{"formula": "hexagonal Mg₁₄NaV", "sg": "P6̄m2", "xc": "PBEsol", "cell volume V (16 atoms) [Å³]": 356.4}
{"formula": "monoclinic CrNa₂O₆Re", "sg": "P2₁/c", "xc": "r²SCAN+U", "volume of the conventional unit cell [Å³]": 213.0, "number of formula units Z": 2}
{"formula": "tetragonal Pd₄Te", "sg": "P4̄2₁c", "xc": "PBEsol", "cell volume V [Å³]": 166.6, "number of atoms in the cell": 10}
{"formula": "tetragonal Ca₂P₄SiSn", "sg": "I4̄", "xc": "HSE06", "volume of the unit cell [Å³]": 385.6, "number of atoms in the cell": 16, "volume per atom [Å³]": 24.10}
{"formula": "orthorhombic Cu₃Ni", "sg": "Cmmm", "xc": "EAM (force field)", "unit cell volume (Z = 2) [Å³]": 93.48}
{"formula": "NaICl2", "sg": "P63/mmc", "xc": "PBEsol+D3(BJ)", "unit cell volume [Å³]": 236.0, "number of formula units Z": 2}
{"formula": "4H-zinc sulfide", "sg": "P6₃mc", "xc": "r²SCAN", "unit cell volume [Å³]": 156.7, "number of atoms in the cell": 8, "volume per atom [Å³]": 19.59}
{"formula": "tetragonal SnTiZn₂", "sg": "P4/mmm", "xc": "r²SCAN", "volume of the conventional unit cell (Z = 1) [Å³]": 66.20, "volume per atom [Å³]": 16.55}